Formula, Space group, System, Theory, "Formation energy of a 5 nm particle, from slabs that a learned potential relaxed and DFT didn't [eV per atom]"
Ba3SiO5, I4/mcm, face: (0 0 1), "r2SCAN+rVV10, with faces that a learned potential relaxed and DFT didn't", -3.107